First-principles data

According to DFT (PBEsol), Ag2Au [R-3m] has a calculated energy band gap of 0.00 eV.
According to r²SCANh, Y(IO₃)₂Cl [R3̄m] has a calculated energy band gap of 4.14 eV.
According to DFT (PBE), WGeSi [I4mm] has a calculated energy band gap of 0.00 eV.
At the DFT-LDA level, antifluorite Na2Se [Fm-3m] (at 2 GPa) shows a calculated energy band gap of 2.23 eV.